First-principles data

Formula  Space group  Method  Result
Al6B  P-3m1  r2SCAN meta-GGA  cell volume (28 atoms) 415.5 Å³
Sr<sub>2</sub>RuRhO<sub>6</sub>  R-3, rhombohedral  GGA-PBEsol  cell volume (hexagonal axes) 358.3 Å³; number of formula units Z 3; volume per atom 11.94 Å³
Ho<sub>3</sub>Co<sub>3</sub>As<sub>2</sub>P  I4<sub>1</sub>md, tetragonal  GGA-PBE  cell volume (36 atoms) 636.8 Å³
Y<sub>3</sub>Rh<sub>2</sub>Ge  Cmcm, orthorhombic  r2SCAN meta-GGA  cell volume 522.2 Å³; number of formula units Z 4
InAlO3  Pnma  r2SCAN meta-GGA  cell volume 195.6 Å³; number of atoms in the cell 20
TiTaCo<sub>2</sub>Si<sub>2</sub>  Amm2, orthorhombic  HISS+SOC  cell volume (12 atoms) 151.9 Å³; volume per atom 12.66 Å³
Sr<sub>3</sub>Si<sub>4</sub>  Immm, orthorhombic  r2SCAN meta-GGA  cell volume 356.6 Å³; number of formula units Z 2; volume per atom 25.47 Å³
LiNpSb<sub>2</sub>  P4/nmm, tetragonal  r2SCAN meta-GGA  cell volume (8 atoms) 203.3 Å³; volume per atom 25.41 Å³
Ir<sub>4</sub>In<sub>3</sub>GaB<sub>2</sub>  C2, monoclinic  r2SCAN meta-GGA  cell volume 308.0 Å³; number of atoms in the cell 20
H<sub>4</sub>B<sub>2</sub>O<sub>4</sub>  P2<sub>1</sub>/c, monoclinic  MACE-MPA-0 (a learned potential that was trained on PBE), at its own relaxed structure and not DFT's  cell volume 452.8 Å³; number of atoms in the cell 40; volume per atom 11.32 Å³
Ti<sub>2</sub>CuAl<sub>3</sub>  Cmmm, orthorhombic  r2SCAN meta-GGA  cell volume 180.3 Å³; number of atoms in the cell 12
Sc<sub>2</sub>AlGa<sub>3</sub>As<sub>6</sub>  P31m, trigonal  r2SCAN meta-GGA  cell volume 297.8 Å³; number of formula units Z 1